DFT results

Within r2SCAN, MgAl2GeAs4 (space group Pmn21) is found to have a cell volume of 380.0 Å³ and a number of formula units Z of 2.
Ca4Bi2O (space group I4/mmm) was studied in MACE-MPA-0 (machine-learned potential), where its volume of the unit cell (Z = 2) equals 383.6 Å³ and its volume per atom equals 27.40 Å³.
InGa4N2As3 (space group R3m) was studied in PET-OMat-S (machine-learned potential), where its conventional cell volume (hexagonal axes, 30 atoms) equals 588.8 Å³ and its volume per atom equals 19.63 Å³.
Cs2MgGe (space group Cmcm) was studied in LDA, where its volume of the unit cell (Z = 4) equals 612.7 Å³.
Within rSCAN, CaInGeH (space group P3m1) is found to have a unit-cell volume (4 atoms) of 81.00 Å³.
Ir4Rh4Zn4AlIn3 (space group P-43m) was studied in PBEsol, where its unit cell volume equals 231.3 Å³ and its number of formula units Z equals 1.
α-sodium hydroxide was studied in PET-OMAD-S+D3(BJ) (machine-learned potential), where its unit-cell volume (Z = 4) equals 117.7 Å³ and its volume per atom equals 9.805 Å³.
ordered Si0.5Sn0.5 (space group P63mc) was studied in TPSS, where its unit cell volume equals 330.3 Å³, its number of atoms in the cell equals 12 and its volume per atom equals 27.52 Å³.
Within PBE+D3, InGa3As2Sb2 (space group Cmm2) is found to have a unit cell volume of 448.1 Å³ and a number of formula units Z of 2.
ZrSiC2 (space group R3m) was studied in PBEsol, where its volume of the conventional unit cell (hexagonal axes) equals 630.9 Å³ and its number of atoms in the cell equals 48.
Within SevenNet-0 (machine-learned potential), SrAlGeH (space group P3m1) is found to have a cell volume V (4 atoms) of 79.49 Å³ and a volume per atom of 19.87 Å³.
LaMoN3 (space group R3c) was studied in PBEsol, where its volume of the conventional unit cell (hexagonal axes) equals 381.0 Å³ and its number of atoms in the cell equals 30.
ordered Ge0.5Si0.5O2 (space group C2) was studied in r2SCAN, where its volume of the conventional unit cell equals 397.4 Å³ and its number of atoms in the cell equals 24.
Within PBE, indium antimonide-I is found to have a volume of the conventional unit cell of 292.2 Å³ and a number of atoms in the cell of 8.
TiMoInC (space group P63mc) was studied in SevenNet-0 (machine-learned potential), where its unit cell volume (8 atoms) equals 120.4 Å³.
Within HSE06, potassium cuprate(III) (space group Cmcm) is found to have a unit cell volume (Z = 4) of 281.1 Å³.
Within PBEsol, HT-TiPtGe is found to have a conventional cell volume (Z = 4) of 183.7 Å³ and a volume per atom of 15.31 Å³.
ordered Ba0.5Sr0.5O (space group P4/mmm) was studied in r2SCAN+D3(BJ)-ATM, where its unit cell volume equals 76.82 Å³ and its number of atoms in the cell equals 4.
Within r2SCAN+rVV10, Ti4SnGe6TcF32 (space group Cm) is found to have a volume of the unit cell (88 atoms) of 1282 Å³.
Sc3Ag2In (space group P4/mmm) was studied in LDA, where its unit cell volume equals 116.3 Å³ and its number of atoms in the cell equals 6.
Within r2SCAN, MgTi5O11 (space group Pnma) is found to have a unit cell volume (68 atoms) of 786.1 Å³.
Within r2SCAN, Zr3Ru3As2P (space group P-62m) is found to have a unit cell volume (9 atoms) of 143.9 Å³ and a volume per atom of 15.99 Å³.
AgSeS (space group P2/m) was studied in r2SCAN, where its cell volume equals 138.8 Å³ and its number of atoms in the cell equals 6.
TiSnPt2Se8 (space group Cm) was studied in rVV10, where its unit cell volume (24 atoms) equals 575.0 Å³ and its volume per atom equals 23.96 Å³.
Within SevenNet-0 (machine-learned potential), GeSi4C4Sn (space group P3m1) is found to have a unit-cell volume of 134.1 Å³, a number of formula units Z of 1 and a volume per atom of 13.41 Å³.
Within GFN1-xTB (tight binding), W6S3O (space group Amm2) (remark: doubtful: it relaxed to a cell whose proportions differ from the given one's by over 8%) is found to have a cell volume of 321.5 Å³, a number of atoms in the cell of 20 and a volume per atom of 16.08 Å³.
rutile-type manganese(II) fluoride was studied in r2SCAN, where its unit cell volume (Z = 2) equals 78.06 Å³ and its volume per atom equals 13.01 Å³.
Within rev-vdW-DF2, PdCrO2 (space group R-3m) is found to have a unit cell volume (hexagonal axes, 12 atoms) of 133.0 Å³ and a volume per atom of 11.08 Å³.
Within PET-OMat-S (machine-learned potential), CaFeSn2 (space group Cmcm) is found to have a unit cell volume of 398.1 Å³ and a number of formula units Z of 4.
Within r2SCAN, Ge3Se4 (space group C2/m) is found to have a volume of the unit cell (14 atoms) of 322.1 Å³.
Within r2SCAN+rVV10, ScNi2Pt2Au (space group Imm2) is found to have a cell volume V of 177.2 Å³ and a number of formula units Z of 2.
MgZnO2 (space group R-3m) was studied in mBEEF, where its volume of the conventional unit cell (hexagonal axes) equals 115.3 Å³ and its number of formula units Z equals 3.